Calculated properties

1. CuInSnSe4 (I-4, tetragonal): r2SCAN+rVV10 electron effective mass mn* (density of states) 0.12 mₑ, CB effective density of states at 300 K 1e+18 cm⁻³, energy separation between the two lowest conduction bands 1.31 eV, effective mass of holes 0.76 mₑ, mdh* 1.8 mₑ, 300 K effective density of valence-band states NV 6e+19 cm⁻³